Computed values

NaO5PSn (space group C2/c) by SevenNet-0+D3(BJ) (machine-learned potential) => conventional cell volume 389.1 Å³, number of atoms in the cell 32
SbTeTh (space group P4/nmm) by SevenNet-0 (machine-learned potential) => conventional cell volume 181.0 Å³, number of atoms in the cell 6, volume per atom 30.17 Å³
rutile tungsten dioxide by PET-OMAD-S (machine-learned potential) => conventional cell volume 65.88 Å³, number of atoms in the cell 6
Hg3Mg2SeTe4 (space group R3m) by DFT (PBE) => conventional cell volume (hexagonal axes, 30 atoms) 1037 Å³
C2GeSi2Sn (space group Imm2) by DFT (PBE) => conventional cell volume (12 atoms) 185.0 Å³
Co6CuTi5 (space group Immm) by DFT (PBEsol) => conventional cell volume (24 atoms) 293.2 Å³
RbCaAs (space group P4/nmm) by HSE06 hybrid DFT => conventional cell volume (6 atoms) 211.9 Å³
MoTeSe (space group Cm) by r2SCAN+rVV10 => conventional cell volume 279.5 Å³, number of formula units Z 4